Simulation summary

Formula & Symmetry & Functional & Result \\
\hline
Ti2Sn & Cmmm & r²SCAN+rVV10 & cell volume 217.7 Å³; number of formula units Z 4; volume per atom 18.14 Å³ \\
NbRhCo2 & P4/mmm & SevenNet-l3i5 (machine-learned potential) & cell volume (4 atoms) 52.62 Å³ \\
Pd$_3$Tl & P6$_3$/mmc, #194 & DFT (LDA) & cell volume 125.4 Å³; number of formula units Z 2 \\
diaspore (HAlO$_2$) & Pnma, #62 & PBEsol+D3(BJ) & cell volume (Z = 4) 116.0 Å³ \\
ZnBe$_3$Te$_4$ & Pmn2$_1$, #31 & DFT-r2SCAN & cell volume (16 atoms) 384.2 Å³ \\
Rb$_4$CdZnSn$_2$ & C2/m, #12 & SG4 & cell volume 631.1 Å³; number of atoms in the cell 16 \\
CaHfIr$_2$ & Fm-3m, #225 & DFT-r2SCAN & cell volume 285.0 Å³; number of formula units Z 4 \\
PuFeH$_8$ & Fm-3m, #225 & DFT-r2SCAN & cell volume 265.2 Å³; number of atoms in the cell 40 \\